{"compound": "NiPbO3", "space_group": "R-3", "method": "MACE-MPA-0 (machine-learned potential)", "remark": "without LO-TO splitting", "top zone-centre optical mode [1/cm]": 525}
{"compound": "Ag2TiF6", "space_group": "P-31m", "method": "r²SCAN", "remark": "has imaginary modes; without LO-TO splitting", "top zone-centre optical mode [1/cm]": 596}
{"compound": "HfSn2GeO8", "space_group": "Cmm2", "method": "r²SCAN", "remark": "without LO-TO splitting", "top zone-centre optical mode [1/cm]": 801}
{"compound": "K3CrO4 (potassium chromate(V))", "space_group": "Fmm2", "method": "r2SCAN+U", "remark": "without LO-TO splitting", "top zone-centre optical mode [1/cm]": 809}
{"compound": "Li2TaBiO6", "space_group": "R3", "method": "PBEsol", "remark": "without LO-TO splitting", "top zone-centre optical mode [1/cm]": 770}
{"compound": "TiRu2Pt", "space_group": "P4/mmm", "method": "PET-OMat-S (machine-learned potential)", "remark": "without LO-TO splitting", "top zone-centre optical mode [1/cm]": 214}
{"compound": "Ag2BiSbO4", "space_group": "C2", "system": "in the unit cell of K2BiSbO4", "method": "r²SCAN", "remark": "without LO-TO splitting", "top zone-centre optical mode [1/cm]": 630}
{"compound": "MgBeGe2P4", "space_group": "I-4", "system": "(110) biaxial strain, ε = +2%", "method": "HSE06", "remark": "without LO-TO splitting", "top zone-centre optical mode [1/cm]": 512}